Computed values

Within r2SCAN+rVV10, Hg(IO3)2 (P21) is found to have a CBM effective mass of 2.00 m0.

Within HISS+SOC, BaAgZn6 (P4/mmm) (remark: doubtful) is found to have an electronic DOS in a window of about ±0.2 eV centered on the Fermi energy of 0.392 states/eV per atom.

Within r2SCAN+SOC, SnO (Cmce) is found to have a Seebeck coefficient Sa of the undoped material at 900 K of -790 uV/K, an undoped b-axis Seebeck coefficient at 900 K of -943 uV/K and an intrinsic c-axis thermopower at 900 K of 187 uV/K.

Y4CoCr3O12 (No. 2) (T/K = 600) was studied in r2SCAN+U, where its lattice component of thermal conductivity (κl) equals 4.8 W/m·K, its monoisotopic lattice thermal conductivity equals 4.8 W/m·K, its lattice contribution to the thermal conductivity with 100 nm grains equals 3.6 W/m·K, its thermal diffusivity α (lattice only) equals 1.3 mm²/s, its CV per unit volume equals 3.55 MJ/(m³ K) and its heat-capacity-weighted anharmonic linewidth (% of frequency) equals 2.9.

Al2Se3 (No. 44) (T/K = 600) was studied in r2SCAN+rVV10, where its lattice thermal conductivity (κl) along [100] equals 7.1 W/m·K, its b-axis lattice thermal conductivity equals 3.5 W/m·K and its lattice thermal conductivity along [001] equals 3.2 W/m·K.

Zr3ZnAl3Ge2 (No. 189) was studied in DFT-r2SCAN, where its Zn quadrupolar coupling constant CQ (absolute value) equals 0.599 MHz, its highest nuclear quadrupole resonance frequency of zinc equals 0.180 MHz, its principal EFG component Vzz at the Al site equals 0.98 ×10²¹ V/m², its EFG asymmetry parameter η at the Al site equals 0.90, its Al quadrupolar coupling constant CQ (absolute value) equals 3.46 MHz and its highest nuclear quadrupole resonance frequency of aluminum equals 0.930 MHz.

Ti3WB4 (No. 6) was studied in DFT-r2SCAN, where its average volume per atom equals 10 Å³/atom.

Within r2SCAN+rVV10, C27H18Br2 (No. 5) is found to have a stiffness matrix element C44 of 1.6 GPa, a stiffness matrix element C55 of 6.6 GPa, a stiffness matrix element C66 of 3.0 GPa, a stiffness matrix element C15 of -1.0 GPa, a stiffness matrix element C25 of 1.4 GPa and a stiffness matrix element C35 of 0.5 GPa.

Within DFT-r2SCAN, Cu3Ga2(SeO3)6(001) (No. 14) (O (out of SeO) termination above half a layer of O, Se (out of SeO) and 2 O) is found to have a specific surface energy of 0.5 J m-2.

Within r2SCAN and r2SCAN+rVV10, WMo2Se2S4 (P3m1) (remark: signs depend on the cell's orientation) is found to have a r33^ion of 0.04 pm/V, a r51^ion of -0.04 pm/V, a r13^ion of -0.01 pm/V and a r22^ion of 0.02 pm/V.

Within DFT-r2SCAN, LiCuO (I4/mmm) is found to have a highest lattice vibrational frequency of 676 cm^-1, a highest long-wavelength LO phonon frequency ωLO of 654 cm^-1, an average phonon frequency of 344 cm^-1, a θD (from mean phonon frequency) of 660 K, a largest phonon DOS gap of 29 cm^-1 and a zero-point energy of 64.0 meV per atom.

A neutral Th-on-Mg antisite in Mg2Th (Fd-3m) (24-atom cell) was studied in r2SCAN+SOC, where its electronic DOS in a window of about ±0.4 eV centered on the Fermi energy equals 0.935 states/eV per atom.

AuCu6Zn (P4/mmm) (on the lattice of NiCu6Zn) was studied in vdW-DF3-opt1, where its electronic DOS in a window of about ±0.2 eV centered on the Fermi energy equals 0.249 states/eV per atom.

La3MgRh (No. 12) was studied in DFT-r2SCAN, where its Re(ε) at 633 nm equals -7.2 and its ε″(633 nm) equals 18.

Within r2SCAN+rVV10, Y8P3Te4S (No. 166) is found to have an Y 4d PDOS per atom integrated over occupied states of 2.1, a P 3p PDOS per atom integrated over occupied states of 3.9, an occupied P 3p band center relative to the Fermi level of -3.46 eV, a Te 5s PDOS per atom integrated over occupied states of 1.6, an occupied Te 5s band center relative to the Fermi level of -12.36 eV and a Te 5p PDOS per atom integrated over occupied states of 4.6.

Within r2SCAN+rVV10, Rb8Sb2S (No. 71) is found to have an energy above hull (E_hull) of 20 meV per atom, an atomization energy per atom of 2.08 eV atom⁻¹, a mass density of 3.46 g/cm3 and a formation energy with SOC of -0.691 eV atom⁻¹.

Y3IrO(010) (No. 63) was studied in DFT-r2SCAN (remark: on (010), with the saddle 0.09 eV below the gas), where its kinetic barrier to dissociative adsorption of H2 gas with the r2SCAN meta-GGA equals 0 eV.

Within DFT-r2SCAN, Na4SrSi3O9 (R32) is found to have a conduction-band effective mass parallel to the ab plane of 0.48 m0 and an electron effective mass along [001] of 0.47 m0.

Within DFT-r2SCAN, Rh5Pd (P4/mmm) is found to have a bulk modulus K of 262 GPa.

DyMnO3 (No. 62) was studied in r2SCAN+U, where its mean on-site force constant Φii of Dy equals 220 N/m, its mean on-site force constant Φii of Mn equals 336 N/m and its mean on-site force constant Φii of O equals 182 N/m.

C14H8N2O2 (No. 14) was studied in r2SCAN+rVV10, where its energy above hull (E_hull) equals 266 meV per atom, its atomization energy per atom equals 5.53 eV atom⁻¹ and its mass density equals 1.55 g/cm3.

Within DFT-r2SCAN, LaP5 (No. 11) is found to have a vibrational free energy at 50 K of 47 meV per atom, a vibrational free energy at 100 K of 44 meV per atom, a vibrational free energy at 200 K of 30 meV per atom, a vibrational free energy at 298 K of 7 meV per atom, a vibrational free energy at 600 K of -104 meV per atom and a vibrational free energy at 1000 K of -309 meV per atom.

Negative charge carriers (e⁻) in Y4Al4O11 (No. 1) was studied in HSE06+SOC, where its thermopower at 900 K for a doping level of 1e+18 cm⁻³ equals -744 uV/K, its thermopower at 900 K for a doping level of 1e+19 cm⁻³ equals -546 uV/K, its thermopower at 900 K for a doping level of 1e+20 cm⁻³ equals -348 uV/K and its thermopower at 900 K for a doping level of 1e+21 cm⁻³ equals -157 uV/K.

Within r2SCAN with HSE06 band edges, Mg2Cu on GaN(000-1) (remark: this method failed its lab check) is found to have an electron injection barrier of 0.44 eV and a hole injection barrier of 2.71 eV.

Ti3Fe2Al(101) (No. 123) (film thickness 5.6 Å) was studied in PBEsol+DMFT, where its largest lasting magnetic moment of any d shell in the paramagnetic regime equals 0.495 Bohr magnetons, its maximum short-time (τ = 0) d-shell moment equals 1.830 Bohr magnetons and its mass enhancement factor equals 1.341.

Within DFT-r2SCAN, YSc4Pt5 (No. 123) is found to have a principal EFG component Vzz at the Y site of -5.35 ×10²¹ V/m² and an EFG asymmetry parameter η at the Y site of 0.00.

PbFeO3 (No. 148) was studied in r2SCAN+U, where its average volume per atom equals 13 Å³/atom.

Within DFT-r2SCAN, Bi2Ta3S6 (No. 193) is found to have a mean Bi Bader volume of 36.4 Å3, a mean Ta Bader volume of 12.9 Å3 and a mean S Bader volume of 22.9 Å3.

Within DFT-HSE06, the Be-O pair (Be_C–O_C) in cubic diamond (C) is found to have a pair binding energy for Be_C^0 + O_C^+ -> (Be_C–O_C)^+ (isolated defects minus complex) of 4.76 eV, a pair binding energy for Be_C^- + O_C^+ -> (Be_C–O_C)^0 (isolated defects minus complex) of 5.43 eV, a pair binding energy for Be_C^- + O_C^0 -> (Be_C–O_C)^- (isolated defects minus complex) of 5.24 eV and a pair binding energy for Be_C^2- + O_C^0 -> (Be_C–O_C)^2- (isolated defects minus complex) of 2.93 eV.

Within r2SCAN+rVV10, Y8As3PTe3 (No. 166) is found to have a dNN(Y–P) of 2.82 Å, a dNN(Y–As) of 2.83 Å and a dNN(Y–Te) of 3.07 Å.

KLiThTe3 (No. 63) was studied in r2SCAN+rVV10, where its principal EFG component Vzz at the K site equals 0.28 ×10²¹ V/m², its EFG asymmetry parameter η at the K site equals 0.82, its K quadrupolar coupling constant CQ (absolute value) equals 0.402 MHz, its highest nuclear quadrupole resonance frequency of potassium equals 0.222 MHz, its principal EFG component Vzz at the Li site equals -0.033 ×10²¹ V/m² and its EFG asymmetry parameter η at the Li site equals 0.46.

Ca3CrN3 (No. 63) (with the lattice vectors of Ca3TiN3) was studied in DFT-PBEsol, where its nearest-neighbor distance averaged over all atoms equals 2.073 Å and its average distance from the Cr site to its 3 nearest neighbors equals 1.783 Å.